r2SCAN meta-GGA predicts that amorphous Ni60Fe34Cu6 (remark: a learned potential made the glass) has a density ρ of 8.518 g/cm³, a mean number of nearest neighbours of 12.245, a mean bond length ⟨d⟩ of 2.514 Å and a ΔE_form of 0.065 eV atom⁻¹.
SevenNet-l3i5 (machine-learned potential) predicts that GaSc4N5 [I4/m, tetragonal] has an average volume per atom of 11 Å^3/atom.
r2SCAN+rVV10 gives K2Pb3Cl8 [C2/m] a mh* (12° from c) of 3.2 m_0, an effective mass of holes at 12° to the bc-plane normal of 5.5 m_0 and a b-axis hole effective mass of 6.2 m_0.
r2SCAN+D3(BJ) predicts that B2Ga2Al3Sb7 [R3m, rhombohedral] (remark: doubtful: it includes the strain energy of another functional's geometry) has an enthalpy of formation of 0.1 eV atom⁻¹.